Computed values

Q: What does HSE06+SOC give for electrons as charge carriers in LiSbS2 (space group C2/c)?
A: The Seebeck coefficient S at T = 600 K and doping concentration 1e+18 cm⁻³ is -624 μV/K, the Seebeck coefficient S at T = 600 K and doping concentration 1e+19 cm⁻³ is -426 μV/K, the Seebeck coefficient S at T = 600 K and doping concentration 1e+20 cm⁻³ is -234 μV/K and the Seebeck coefficient S at T = 600 K and doping concentration 1e+21 cm⁻³ is -77 μV/K.

Task: estimate the r²SCAN+SOC result for electrons in C4H5ON2I (space group P-1).
Answer: Seebeck coefficient S at T = 600 K and doping concentration 1e+18 cm⁻³ -730 μV/K, Seebeck coefficient S at T = 600 K and doping concentration 1e+19 cm⁻³ -532 μV/K, Seebeck coefficient S at T = 600 K and doping concentration 1e+20 cm⁻³ -334 μV/K and Seebeck coefficient S at T = 600 K and doping concentration 1e+21 cm⁻³ -138 μV/K

Q: What does HSE06+SOC give for hole carriers in ThCN (space group C2/m)?
A: The Seebeck coefficient S at T = 600 K and doping concentration 1e+18 cm⁻³ is 680 μV/K, the Seebeck coefficient S at T = 600 K and doping concentration 1e+19 cm⁻³ is 482 μV/K, the Seebeck coefficient S at T = 600 K and doping concentration 1e+20 cm⁻³ is 284 μV/K and the Seebeck coefficient S at T = 600 K and doping concentration 1e+21 cm⁻³ is 94 μV/K.

Task: estimate the r²SCAN+SOC result for electrons in Ag2GeSe2S (space group Cmc21) (remark: The undoped crystal's own electrons and holes change the coefficient by 10 μV/K or more up to 10¹⁸ per cm³ at 900 K, and the second set's often at heavier doping and lower temperature too. Those values hang on the gap, and on giving electrons and holes the same relaxation time. r2SCAN usually makes a gap too narrow. HSE06 gives these bands a gap of 1.05 eV).
Answer: Seebeck coefficient S at T = 600 K and doping concentration 1e+18 cm⁻³ -322 μV/K, Seebeck coefficient S at T = 600 K and doping concentration 1e+19 cm⁻³ -154 μV/K and Seebeck coefficient S at T = 600 K and doping concentration 1e+20 cm⁻³ -52 μV/K

Task: estimate the r²SCAN+SOC result for electrons as charge carriers in SrBiF7 (space group P21/m).
Answer: Seebeck coefficient S at T = 600 K and doping concentration 1e+18 cm⁻³ -577 μV/K, Seebeck coefficient S at T = 600 K and doping concentration 1e+19 cm⁻³ -380 μV/K, Seebeck coefficient S at T = 600 K and doping concentration 1e+20 cm⁻³ -192 μV/K and Seebeck coefficient S at T = 600 K and doping concentration 1e+21 cm⁻³ -56 μV/K

Task: estimate the HSE06+SOC result for electrons in Zn2GeO4 (space group R-3).
Answer: Seebeck coefficient S at T = 600 K and doping concentration 1e+18 cm⁻³ -440 μV/K, Seebeck coefficient S at T = 600 K and doping concentration 1e+19 cm⁻³ -247 μV/K and Seebeck coefficient S at T = 600 K and doping concentration 1e+20 cm⁻³ -89 μV/K

Task: estimate the HSE06+SOC result for electrons as charge carriers in La6ZnGe2S14 (space group P3).
Answer: Seebeck coefficient S at T = 600 K and doping concentration 1e+18 cm⁻³ -604 μV/K, Seebeck coefficient S at T = 600 K and doping concentration 1e+19 cm⁻³ -406 μV/K and Seebeck coefficient S at T = 600 K and doping concentration 1e+20 cm⁻³ -211 μV/K

Task: estimate the HSE06+SOC result for electrons as charge carriers in Ag3SbS4 (space group Pmn21).
Answer: Seebeck coefficient S at T = 600 K and doping concentration 1e+18 cm⁻³ -370 μV/K, Seebeck coefficient S at T = 600 K and doping concentration 1e+19 cm⁻³ -185 μV/K and Seebeck coefficient S at T = 600 K and doping concentration 1e+20 cm⁻³ -62 μV/K

Task: estimate the r²SCAN+SOC result for electrons in TiSn7O16 (space group Immm).
Answer: Seebeck coefficient S at T = 600 K and doping concentration 1e+18 cm⁻³ -424 μV/K, Seebeck coefficient S at T = 600 K and doping concentration 1e+19 cm⁻³ -234 μV/K, Seebeck coefficient S at T = 600 K and doping concentration 1e+20 cm⁻³ -100 μV/K and Seebeck coefficient S at T = 600 K and doping concentration 1e+21 cm⁻³ -41 μV/K

Task: estimate the r²SCAN+SOC result for hole carriers in SrPt4As6 (space group C2/c) (remark: The undoped crystal's own electrons and holes change the coefficient by 10 μV/K or more up to 10¹⁹ per cm³ at 600 K and up to 10²⁰ at 900 K, and the second set's often at heavier doping and lower temperature too. Those values, of which some even have their sign reversed, hang on the gap, and on giving electrons and holes the same relaxation time. r2SCAN usually makes a gap too narrow. HSE06 gives these bands a gap of 0.49 eV).
Answer: Seebeck coefficient S at T = 600 K and doping concentration 1e+18 cm⁻³ 20 μV/K, Seebeck coefficient S at T = 600 K and doping concentration 1e+19 cm⁻³ 347 μV/K, Seebeck coefficient S at T = 600 K and doping concentration 1e+20 cm⁻³ 240 μV/K and Seebeck coefficient S at T = 600 K and doping concentration 1e+21 cm⁻³ 76 μV/K

Q: What does HSE06 give for electrons as charge carriers in RbHoS2 (space group R-3m)?
A: The Seebeck coefficient S at T = 600 K and doping concentration 1e+18 cm⁻³ is -616 μV/K, the Seebeck coefficient S at T = 600 K and doping concentration 1e+19 cm⁻³ is -419 μV/K, the Seebeck coefficient S at T = 600 K and doping concentration 1e+20 cm⁻³ is -227 μV/K and the Seebeck coefficient S at T = 600 K and doping concentration 1e+21 cm⁻³ is -78 μV/K.

Q: What does r²SCAN+SOC give for hole carriers in Bi2OSe2 (space group Cmc21) (remark: The undoped crystal's own electrons and holes change the coefficient by 10 μV/K or more up to 10¹⁸ per cm³ at 600 K and up to 10¹⁹ at 900 K, and the second set's often at heavier doping and lower temperature too. Those values, of which some even have their sign reversed, hang on the gap, and on giving electrons and holes the same relaxation time. r2SCAN usually makes a gap too narrow. HSE06 gives these bands a gap of 0.79 eV)?
A: The Seebeck coefficient S at T = 600 K and doping concentration 1e+18 cm⁻³ is 568 μV/K, the Seebeck coefficient S at T = 600 K and doping concentration 1e+19 cm⁻³ is 394 μV/K, the Seebeck coefficient S at T = 600 K and doping concentration 1e+20 cm⁻³ is 211 μV/K and the Seebeck coefficient S at T = 600 K and doping concentration 1e+21 cm⁻³ is 92 μV/K.

Task: estimate the r²SCAN+SOC result for electrons as charge carriers in Cu2ZnSiTe2S2 (space group C2).
Answer: Seebeck coefficient S at T = 600 K and doping concentration 1e+18 cm⁻³ -474 μV/K, Seebeck coefficient S at T = 600 K and doping concentration 1e+19 cm⁻³ -289 μV/K, Seebeck coefficient S at T = 600 K and doping concentration 1e+20 cm⁻³ -144 μV/K and Seebeck coefficient S at T = 600 K and doping concentration 1e+21 cm⁻³ -65 μV/K

Q: What does r²SCAN+SOC give for electrons in SrSi7P10 (space group P1) (remark: The undoped crystal's own electrons and holes change the coefficient by 10 μV/K or more up to 10¹⁸ per cm³ at 900 K, and the second set's often at heavier doping and lower temperature too. Those values hang on the gap, and on giving electrons and holes the same relaxation time. r2SCAN usually makes a gap too narrow. HSE06 gives these bands a gap of 1.36 eV)?
A: The Seebeck coefficient S at T = 600 K and doping concentration 1e+18 cm⁻³ is -558 μV/K, the Seebeck coefficient S at T = 600 K and doping concentration 1e+19 cm⁻³ is -364 μV/K, the Seebeck coefficient S at T = 600 K and doping concentration 1e+20 cm⁻³ is -193 μV/K and the Seebeck coefficient S at T = 600 K and doping concentration 1e+21 cm⁻³ is -74 μV/K.

Task: estimate the HSE06+SOC result for electrons as charge carriers in Y3O3S (space group R-3).
Answer: Seebeck coefficient S at T = 600 K and doping concentration 1e+18 cm⁻³ -582 μV/K, Seebeck coefficient S at T = 600 K and doping concentration 1e+19 cm⁻³ -386 μV/K, Seebeck coefficient S at T = 600 K and doping concentration 1e+20 cm⁻³ -202 μV/K and Seebeck coefficient S at T = 600 K and doping concentration 1e+21 cm⁻³ -59 μV/K

Q: What does HSE06+SOC give for hole carriers in barium metatantalate (space group Pbam)?
A: The Seebeck coefficient S at T = 600 K and doping concentration 1e+18 cm⁻³ is 751 μV/K, the Seebeck coefficient S at T = 600 K and doping concentration 1e+19 cm⁻³ is 553 μV/K, the Seebeck coefficient S at T = 600 K and doping concentration 1e+20 cm⁻³ is 357 μV/K and the Seebeck coefficient S at T = 600 K and doping concentration 1e+21 cm⁻³ is 170 μV/K.